Simulation summary

At the PBEsol level, rhombohedral Ba₄N₂FI (R3̄m, rhombohedral) shows a unit-cell volume (hexagonal axes) of 628.4 Å³, a number of formula units Z of 3 and a volume per atom of 26.18 Å³.
At the r2SCAN level, tetragonal Pd₅TlGe (P4/mmm, tetragonal) shows a unit-cell volume (Z = 1) of 115.1 Å³.
At the PBE level, TaNb2N3 (Amm2) shows a unit-cell volume (24 atoms) of 257.5 Å³.
At the PBE level, hexagonal Hf₆CoGa₂ (P6̄2m, hexagonal) shows a unit-cell volume (9 atoms) of 174.2 Å³.